First-principles data

YHf2NiCu2Al3 (Amm2)
functional: r²SCAN
remark: metallic, and in good metals electrons carry most of the heat
bulk over shear modulus: 1.93
longitudinal sound speed: 5.17 km/s
transverse sound speed: 2.86 km/s
mean sound speed: 3.19 km/s
Debye temperature: 371 K
minimum lattice thermal conductivity: 0.93 W/(m K)

YCu2O4 (C2/c)
functional: r²SCAN
nearest neighbours (Cu–O): 1.84 Å
nearest neighbours (Y–O): 2.36 Å

wurtzite-stannite copper cadmium tin sulphide, Sn on the Cu site (Sn_{Cu}), in the growth that favours it most
functional: r2SCAN with HSE06 band edges
remark: further charges may be stable
formation energy with Fermi level in mid gap: 1.50 eV

FePS3 (C2/m)
functional: r²SCAN
remark: in its own antiferromagnetic order
net magnetic moment: 0.00 μB/atom

Li2PdH2 (I4/mmm)
functional: r²SCAN
elastic constant (C11): 81.3 GPa
elastic constant (C12): 32.6 GPa
elastic constant (C13): 20.7 GPa
elastic constant (C33): 122 GPa
elastic constant (C44): 35.2 GPa
elastic constant (C66): 27.6 GPa

ScRh3 (110)/Bi2Te3 (0001)
functional: r2SCAN+rVV10
remark: this method failed a lab check: work of separation
work of separation: 2.31 J/m²

hexagonal lanthanum sesquioxide, N–Y complex (N_{O}–Y_{La})
functional: r²SCAN
remark: the host may rearrange around N_O–Y_La(+5); N_O–Y_La(+5) may not be converged; the host may rearrange around N_O–Y_La(+4)
transition level above valence band (+5/+4): 0.48 eV

ScZr2 (Cmcm)
functional: r²SCAN
percent change of axes for 1 percent of volume (a): 0.36
percent change of axes for 1 percent of volume (b): 0.33
percent change of axes for 1 percent of volume (c): 0.31

Pb2SnCl8 (C2/m)
functional: r2SCAN+rVV10
mean Bader charge (Pb): 1.39 e
mean Bader charge (Sn): 2.15 e
mean Bader charge (Cl): -0.61 e

Ba4Mg(CN2)4F2 (P21/c)
functional: HSE06
theoretical band gap: 4.96 eV

CaSnBi2O8 (Immm)
functional: MACE-MPA-0+D3(BJ) (machine-learned potential)
bulk modulus: 112 GPa

LiIn4Se5 (P-3m1)
functional: r²SCAN
net magnetic moment: 0.00 μB/atom

AgGaAl5 (P4/mmm), neutral Ga-site vacancy (V_{Ga}), 28-atom cell
functional: LAK
density of states within about 0.4 eV of the Fermi level: 0.399 states/eV per atom

FeOCl-type titanium nitride bromide, at 600 K
functional: r2SCAN+rVV10
median speed (heat carriers along the best direction): 3.2 km/s
median lifetime (heat carriers along the best direction): 2.9 ps

RhZn3 (P6_3/mmc)
functional: r²SCAN
field gradient Vzz (Rh): -2.47 ×10²¹ V/m²
field gradient's asymmetry (Rh): 0.00
field gradient Vzz (Zn): 2.51 ×10²¹ V/m²
field gradient's asymmetry (Zn): 0.48
quadrupole coupling size (Zn): 7.40 MHz
highest NQR line (Zn): 2.13 MHz

wurtzite indium monophosphide (P6_3mc)
functional: r²SCAN
density: 4.70 g/cm³
cohesive energy: 3.27 eV/atom
experimental value: InP (F-43m): cohesive energy = 155 kcal/mol, or 3.36 eV per atom (four-coordinate structure); InP (zincblende, F-43m): density = 4810 kg/m³ (298 K)

Hf2OsSi2 (C2/m)
functional: PET-OMat-S (machine-learned potential)
bulk modulus: 180 GPa

CeRhIrGe2 (P4/nmm)
functional: r²SCAN
sizes of spin moments (with spin-orbit coupling, Ce): 0.80 μB

BaSr2AlO4F (I4/mcm), Ba-site vacancy (V_{Ba}), in the growth that favours it most
functional: r2SCAN with HSE06 band edges
formation energy with Fermi level at valence band top (charge +2): 4.95 eV
formation energy with Fermi level at valence band top (charge 0): 3.97 eV
formation energy with Fermi level at valence band top (charge -1): 4.11 eV
formation energy with Fermi level at valence band top (charge -2): 5.52 eV

Mg2Si5N8 (Cc), at 600 K
functional: r²SCAN
lattice thermal conductivity (a): 5.1 W/(m K)
lattice thermal conductivity (b): 3.8 W/(m K)
lattice thermal conductivity (c): 6.3 W/(m K)

Pd4Au5Zn (P4/mmm)
functional: r²SCAN
mean interband ε2 from 800 to 2500 nm: 34

Zn2VN3 (Cmc2_1)
functional: PBEsol
lowest optical phonon at the zone centre (negative if imaginary): 107.5 cm⁻¹
mean lattice thermal conductivity at 300 K: 24.22 W/(m K)
mean lattice thermal conductivity at 300 K with a single isotope of each element: 25.16 W/(m K)

ordered Nb3Sn0.25Ge0.75 (Fm-3)
functional: r²SCAN
net magnetic moment: 0.00 μB/atom

hexagonal CdSe (10-10)/tetragonal ZrO2 (101), fit 3
functional: r2SCAN+rVV10
work of separation: 0.473 J/m²
shortest distance across: 2.25 Å
interface dipole: 0.502 eV